MgTiO2F2 in Pc by r²SCANh => high-frequency dielectric constant 3.43, lowest optical phonon frequency ω_opt(Γ) 110 cm⁻¹, maximum phonon frequency ω_max at Γ (with NAC) 857 cm⁻¹
orthorhombic ZrP2O7 in Pnnm, point defect Al_Zr by DD-RSH-CAM (remark: further charges may be stable; The perfect crystal gains by a distortion that a defect or a carrier set off in another calculation, so it is probably unstable at 0 K, and these numbers are for the undistorted form) => (0/−1) thermodynamic transition level above the valence band edge 2.87 eV, (0/−1) thermodynamic transition level below the conduction band edge 6.15 eV
cubic Sm3RbF10 in Fm-3m by r²SCAN => rms vibrational amplitude of rubidium along a single axis at T = 0 K 0.053 angstrom, rms vibrational amplitude of samarium along a single axis at T = 0 K 0.031 angstrom, rms vibrational amplitude of fluorine along a single axis at T = 0 K 0.064 angstrom
trigonal Nb2SnBa3O9 in P-3m1 by r²SCAN => average electron effective mass 2.50 m_0
Rh2Sn contact to 4H-SiC(0001) by r²SCAN => interfacial energy per unit area (γ_int) 0.78 J m⁻²
orthorhombic CsOH in Pnma, point defect S_O by r²SCAN with HSE06 band edges (remark: further charges may be stable) => zero-phonon line for electron capture in charge state +2 3.98 eV, reorganization energy for electron capture by the q = +2 defect 2.46 eV, mean phonon energy ħω for electron capture at q = +2 47 meV, lower limit of the Huang-Rhys parameter for electron capture at q = +2 52.3, classical NMP barrier (e⁻ capture, initial charge state +2) 0.24 eV, peak photon energy emitted if electron capture by the +2 charge state is radiative 1.52 eV
Pd5BiSe2 in I4/mmm by phonons alone in r²SCAN, at 300 K => r2SCAN electron mean free path at room temperature 4.6 nm
orthorhombic GaRh2Y2 in Immm by r²SCAN => mean atomic volume 19.9 Å³/atom
hexagonal Ir5CaSi3 in P63/m by r²SCAN => formation energy from the elements -0.81 eV/atom
orthorhombic VAlSr2O5 in Ima2 by HSE => calculated band gap Eg 2.46 eV
orthorhombic Ta2Mg3O8 in Cmce by r²SCAN => shortest Ta–O bond length 1.84 angstrom, shortest Mg–O bond length 2.04 angstrom
alpha-GeS by r²SCAN + SOC => spin-splitting energy ΔE (VB) 0.00 meV, valence-band spin-splitting coefficient α 0.00 eV Å, conduction-band spin splitting 0.00 meV, spin-splitting strength α in the conduction band 0.00 eV Å
hexagonal RhLaAs in P63/mmc by r²SCAN => modulus of rigidity (G) 27.1 GPa, Young's modulus of elasticity 75.0 GPa, Poisson ratio 0.39, ρ_calc 7.96 g/cc, bulk modulus 105 GPa, universal elastic anisotropy index 1.1
tetragonal BiLaO2Br2 in P4mm by GW (G0W0@r²SCAN) => energy at which optical absorption first reaches 10 per micrometre 4.832 eV, reflectivity at 589 nm 15.47 %, index of refraction n for 589 nm light 2.296, 589 nm extinction coefficient 0.000, index of refraction n for 193 nm light 2.997, 193 nm extinction coefficient 1.430
AlAu/a-ZrO2 interface by r²SCAN (remark: a learned potential made the glass) => separated-electrode WF 4.27 eV, unrelaxed work of separation 2.10 J m⁻²
CdIn2SnAs4 in I-42m by HSE => calculated band gap Eg 0.34 eV